Calculated properties

| formula | symmetry | system | functional | remark | γ$_{surf}$ [J/m2] |
|---|---|---|---|---|---|
| nickel antimonide (Ni$_8$Sb) | I4/mmm, no. 139 | (101) face, 12.9 Å thick | vdW-DF-C09 | doubtful: it includes the strain energy of another functional's geometry | 2.64 |
| PbFCl-type NdSF (101) | - | outermost layer S, subsurface F | r²SCAN | - | 1.00 |